First-principles data

crystal, symmetry, functional, ionisation energy of a hydrogen-like donor [meV], effective Bohr radius of a hydrogenic donor [Å], ε_static (point-charge screening)
AcNO₂Zr, "Pnma, No. 62", PBEsol, 0.7, 92.6, 111.2